Calculated properties

When the (F_O–Sb_Ge) defect complex in rutile GeO2 [#136] is calculated with HSE06 (remark: shallow levels aren't counted), the most positive stable charge state is 2 e and the minimum stable defect charge q is 0 e. When L12 Pt3Ni [#221] is calculated with r²SCAN (remark: doubtful), the D(E) averaged from about 0.2 eV below to about 0.2 eV above E_F is 1.327 states/eV per atom, the mean carrier speed at the Fermi energy is 3.227 10⁵ m/s and the spin polarization near the Fermi level is -47.57 %. We ran SevenNet-0 (machine-learned potential) on As substituting for Se (2-fold site) in Ag2TeSe4 [Pbam] (1 in 16) (remark: doubtful: it relaxed to a cell whose proportions differ from the given one's by over 8%) and found that its substitution energy E_sub is 0.01 eV. When Y2Co2Ga3 [#12] is calculated with r²SCAN (remark: The state that began with all its spins parallel has lost its moments, and lies 20 meV per spin above this order in r2SCAN, which is far less than parallel spins do in the model. So its spins don't follow the model, and none of these values can be relied on), the asymptotic Curie temperature is -275 K. We ran r²SCAN on Y4NiGa [P21/m] and found that its V_zz at the Ni nucleus is -7.68 ×10²¹ V/m², its EFG asymmetry parameter η at the Ni site is 0.90, its Ni quadrupolar coupling magnitude is 30.1 MHz, its maximum nickel nuclear quadrupole resonance (NQR) frequency is 16.9 MHz, its V_zz at the Ga nucleus is -3.20 ×10²¹ V/m² and its EFG asymmetry parameter η at the Ga site is 0.70. When β-KSiH3 is calculated with r²SCAN, the enthalpy of formation is -0.18 eV/atom. When Lu2Se [P63/mmc] is calculated with r²SCAN, the bulk modulus K is 66 GPa. When the (0001) surface of CdI2-type TiCl2 [P-3m1] (ending in Cl over Ti) is calculated with r2SCAN+U+rVV10, the mean in-plane tensile surface stress is 0.0 N/m. We ran r2SCAN+rVV10 on amorphous Al68Ti22Si10 oxide (remark: a learned potential made the glass) and found that its mass density (ρ) is 3.314 g/cm³, its elastic modulus (E) is 139.181 GPa, its mean cationic coordination number ⟨CN⟩ is 4.777, its average bond length d_avg is 1.832 Å and its per-atom formation energy is -3.197 eV/atom. We ran r²SCAN on Ca5Ag4Ge [#123] and found that its Im ε_inter at ħω = 3 eV is 4.9 and its Im ε_inter at ħω = 5 eV is 3.7. When FrNaCdS2 [I-4m2] is calculated with r2SCAN+rVV10, the ΔE_hull is 0.0 meV atom⁻¹, the calculated density is 5.02 g/cm³ and the formation energy per atom including spin-orbit coupling is -1.146 eV/atom. We ran r²SCAN on La3Si2O8F [#15] and found that its volume per atom is 14.2 Å3/atom. When LaZn2In(001) surface [#51] (d_slab = 23.0 Å) is calculated with GAM (remark: doubtful: it includes the strain energy of another functional's geometry), the surface formation energy is 0.61 J/m^2. When BaSrPd2P2 [#164] is calculated with r²SCAN, the hyperbolic window width is 0.76 eV and the average imaginary part of the interband relative permittivity (800–2500 nm) is 10. When Li3Pd2Ga3 [#160] is calculated with r²SCAN, the density of electronic states at ε_F is 0.30 per eV per atom. We ran r2SCAN+SOC on a neutral Ag-on-Te antisite in Pd4Ag3Te [I4/mmm] (32-atom cell, from the pure elements) and found that its defect formation energy is 0.24 eV. When La3PtAu3 [C2/m] is calculated with r²SCAN, the d_NN(Pt–Au) is 2.76 Å, the NN Au–Au separation is 2.80 Å, the d_NN(La–Pt) is 2.97 Å and the d_NN(La–Au) is 3.10 Å. When Cu2CdSiO4 [#40] is calculated with PBEsol, the volume per atom is 11.9 Å3/atom. We ran r2SCAN+rVV10 on Cu2C3N3H5I2 [#2] and found that its electron band mass is 13.00 m_e. We ran r2SCAN+D3(BJ) on BiSe2 [#12] (under biaxial strain of -0.75% in the (001) plane) and found that its volume per atom is 27.6 Å3/atom. We ran HSE06 + SOC on valence-band holes in HgCd2Te2Se [#36] and found that its maximum power factor per unit relaxation time (PF/τ) at 300 K is 5.0 ×10¹⁰ W/(m K² s), its maximum power factor per unit relaxation time (PF/τ) at 600 K is 14 ×10¹⁰ W/(m K² s) and its maximum power factor per unit relaxation time (PF/τ) at 900 K is 24 ×10¹⁰ W/(m K² s). When a cubic TbHg(110)/monoclinic BeP2(110) stack is calculated with r2SCAN+rVV10 (remark: this method failed a lab check: work of separation), the work of separation is 1.60 J/m^2. When Cr2NiB2 [P4/mbm] is calculated with r²SCAN, the density of electronic states at ε_F is 0.69 per eV per atom. We ran PET-OMat-S (machine-learned potential) on cubic AlSb and found that its bulk modulus K is 49 GPa. In the lab, AlSb (F-43m) shows a bulk modulus of 59.4 GPa (300 K). When B_Ge in Ge5Si11 [#8] (2a (0.53, 0, 0.61), allowed μ_i giving the lowest defect ΔH_f) is calculated with r2SCAN with HSE06 band edges, the energy of formation for net charge 0 with the electron chemical potential at the VBM is 1.12 eV and the energy of formation for net charge -1 with the electron chemical potential at the VBM is 1.15 eV. When Zn_Cu in wurtzstannite Cu2ZnGeS4 (growth conditions most conducive to defect formation) is calculated with r2SCAN with HSE06 band edges, the energy of formation for net charge +1 with the electron chemical potential at the VBM is -0.20 eV. We ran r²SCAN on La2Pd3AgSi4 [#115] and found that its elastic stiffness C11 is 206 GPa, its elastic stiffness C12 is 60.9 GPa, its elastic stiffness C13 is 95.6 GPa, its elastic stiffness C33 is 186 GPa, its elastic stiffness C44 is 70.0 GPa and its elastic stiffness C66 is 40.4 GPa. When tetragonal NbAs(001) on cubic PtP2(100) is calculated with r2SCAN+rVV10 with HSE06 band edges (remark: this method failed a lab check: a barrier's change between two metals on one substrate), the n-type barrier height is 1.09 eV and the p-type barrier height is 0.67 eV. When Mn5Si2O10 [#14] is calculated with r2SCAN+U, the Mn 3d electron count per atom (filled states) is 5.1, the mean energy of the filled manganese 3d states measured from the valence band edge is -2.83 eV, the Si 3p electron count per atom (filled states) is 0.9, the mean energy of the filled silicon 3p states measured from the valence band edge is -5.73 eV, the O 2p electron count per atom (filled states) is 5.2 and the mean energy of the filled oxygen 2p states measured from the valence band edge is -4.08 eV. We ran r²SCAN on YFe2P2 [I4/mmm] and found that its density of electronic states at ε_F is 0.36 per eV per atom. When Sc3P2S [#71] is calculated with r²SCAN, the bulk modulus K is 104 GPa. We ran r²SCAN on YTiNi [#129] and found that its V_zz at the Y nucleus is -1.18 ×10²¹ V/m², its EFG asymmetry parameter η at the Y site is 0.00, its V_zz at the Ti nucleus is 2.64 ×10²¹ V/m², its EFG asymmetry parameter η at the Ti site is 0.00, its Ti quadrupolar coupling magnitude is 15.8 MHz and its maximum titanium nuclear quadrupole resonance (NQR) frequency is 3.38 MHz.